Formula; Symmetry; Theory; Remark; Formation energy per atom [eV atom⁻¹]
Bi6CoO8(SO4)2; C2; r²SCAN+U; -; -1.5
SrCaAgP; F-43m; PET-OMAD-S (machine-learned potential); -; -0.7
Re3OsN; Pmm2; r2SCAN meta-GGA; -; -0.1
ordered Sn0.25Ge0.75; R-3m; PBEsol+SOC; doubtful: it includes the strain energy of another functional's geometry; 0.0
Ba2SnGeO6; P4/mmm; optB86b-vdW; -; -2.4
perovskite BiInO3; Pna2_1; SCAN+rVV10; doubtful: it includes the strain energy of another functional's geometry; -1.5
Ba3Cu3Si2; R-3m; r2SCAN meta-GGA; -; -0.3
MgCdZnS3; P6_3mc; DFT-LDA; -; -1.0